DFT results

| compound | symmetry | case | functional | theoretical VBM–CBM gap [eV] |
|---|---|---|---|---|
| CdHg2Zn2Se5 | R3m | on the lattice of CdHg2Zn2S5 | HSE06 hybrid DFT | 0.96 |
| D019 Ir3Mo | - | ε_biax = -1.5% in the (0001) plane | HSE06 hybrid DFT | 0.00 |